When Cr(110) on Mg2SiO4(100) (olivine structure) is calculated with r2SCAN+rVV10, the film–substrate separation is 2.11 angstrom.
When the Al (111)/La₂O₃ (0001) (A-type sesquioxide type) interface is calculated with r2SCAN+rVV10, the film–substrate separation is 2.07 angstrom.
We ran r2SCAN+rVV10 on Pd(111) on Sc2Si2O7(110) (thortveitite structure) and found that its film–substrate separation is 2.03 angstrom.
When the Hf (0001)/Al₂O₃ (100) (β-gallia structure) interface is calculated with r2SCAN+rVV10, the film–substrate separation is 2.29 angstrom.